Calculated properties

Formula & Symmetry & Theory & Remark & Result \\
\hline
GaZr3N2 & P63/mmc & r2SCAN & - & electrons per atom (filled shells, N 2p) 4.1; band centre from the Fermi level (filled shells, N 2p) -5.09 eV \\
BaZnO2(10-10) [P3121] with a TiSi2(001) [Cmcm] overlayer & - & r²SCAN+rVV10 with HSE06 band edges & this method failed a lab check: a barrier's change between two metals on one substrate & electron barrier 1.67 eV; hole barrier 2.31 eV \\
Sc5Ni4Pt & P4/mmm, tetragonal & r2SCAN & - & states at Fermi level with spin-orbit coupling 0.63 per eV per atom; cohesive energy with spin-orbit coupling 4.97 eV/atom \\
Ag2GaBSe4 & Ama2, orthorhombic & SevenNet-0 (machine-learned potential) & - & highest zone-centre vibration of the computed cell 569.4 cm⁻¹; energy relative to the I-4 order 34.34 meV/atom \\